DFT results

| crystal | symmetry | system | functional | static dielectric constant used in AMSET | effective polar-optical-phonon (POP) energy [meV] |
|---|---|---|---|---|---|
| Sn2SbTe2 | R3m | temperature: 300, bands: hse06, carriers: electrons, doping: 19 | phonons at Γ and the response to a field (r2SCAN+rVV10) | 111.1 | 15 |